Hg<sub>2</sub>Cu<sub>2</sub>AsI<sub>3</sub> (P-4m2), temperature: 600 by PET-OMat, anharmonic (SCPH), on a structure that the potential relaxed and DFT didn't -> vibrational free energy at 600 K by SCPH in a learned potential -273.6 meV per atom, vibrational entropy at 600 K by SCPH in a learned potential 551.2 J/(mol K), anharmonicity σ, without zero-point motion, at 600 K by SCPH in a learned potential 0.59